Computed values

| Formula | Symmetry | Functional | Remark | Bulk modulus B0 [GPa] | experimental value |
|---|---|---|---|---|---|
| rock salt KCl | - | r2SCANh | - | 19 | bulk modulus = 17.4 GPa (rocksalt, 293 K) |
| Ca2CoAuN | P4/mmm | r²SCAN | - | 83 | - |
| Sc3Al5O12 | Ia-3d | r²SCAN | - | 194 | - |
| Ru2IrPt2Au2 | I4/mmm | r²SCAN | - | 245 | - |
| Co-Ni compound Co3Ni | R-3m, no. 166 | r²SCAN | - | 219 | - |
| Sr-Ag-In compound Sr2Ag3In6 | P-62m, no. 189 | r²SCAN | - | 50 | - |
| Sc2Rh2Ga3Ge (scandium rhodium gallium germanide) | Cm, no. 8 | r²SCAN | - | 130 | - |
| RhCu4Zn | C2/m | r²SCAN | - | 171 | - |
| Ca-Cd-Pb compound Ca4Cd3Pb | Im-3m, no. 229 | r2SCAN+rVV10 | - | 39 | - |
| Hf-Be compound HfBe2 | P6/mmm, no. 191 | r²SCAN | - | 131 | - |
| Sr6Sn2NSe | Fm-3m, no. 225 | r2SCAN+rVV10 | - | 40 | - |
| Sc3SiN | Cmcm, no. 63 | r²SCAN | - | 115 | - |
| Mo6GeSi | Pm-3, no. 200 | r²SCAN | - | 259 | - |
| RuSe2 (ruthenium selenide) | Pnnm, no. 58 | r²SCAN | - | 141 | - |
| Cu2ZnSiSe4 | Pmn21 | r2SCAN+rVV10 | - | 74 | - |
| SrAuSb (strontium gold antimonide) | P-6m2, no. 187 | HSE06 | - | 52 | - |
| LiHoO2 (lithium holmium oxide) | P21/c, no. 14 | r²SCAN | - | 117 | - |
| CrCoFe6 | I4/mmm | PBEsol | doubtful | 220 | - |
| anti-K2NiF4-type K4OBr2 | - | r2SCAN+rVV10 | - | 20 | - |
| Pt2Si | I4/mmm | r²SCAN | - | 228 | - |
| Cr5WOs2S8 (chromium tungsten osmium sulfide) | P1, no. 1 | PBEsol | - | 180 | - |
| CdTi2O5 (cadmium titanium oxide) | Cmcm, no. 63 | r²SCAN | - | 173 | - |
| Ba2Ga3Ge5 (barium gallium germanide) | P-4m2, no. 115 | r²SCAN | - | 55 | - |
| Ti-Ga-Al compound TiGa2Al | I-4m2, no. 119 | SevenNet-l3i5 (machine-learned potential) | - | 110 | - |
| perovskite CaCrO3 | - | r2SCAN+U | - | 194 | bulk modulus = 189 GPa (perovskite, 298 K, high-pressure x-ray diffraction) |
| CrTa4S8 (chromium tantalum sulfide) | P63/mmc, no. 194 | r²SCAN | - | 86 | - |
| DyV2O4 (dysprosium vanadium oxide) | Fddd, no. 70 | r2SCAN+U | - | 180 | - |
| Li2CrO4·2H2O | P212121, no. 19 | r²SCAN | - | 38 | - |
| W-Mn-Rh-Ir compound WMnRhIr | Pmmm, no. 47 | r²SCAN | - | 239 | - |
| MoOs2 | C2/m | r²SCAN | - | 362 | - |
| Ga2AlAsTe3 | P1 | r²SCAN | - | 38 | - |
| Ti-V-Al compound Ti3V2Al3 | Immm, no. 71 | r²SCAN | - | 118 | - |